DFT results

crystal  space group  method  mean spacing of neighbouring layers [Å]
B7N4P3  Cm  HSE06+D3  3.566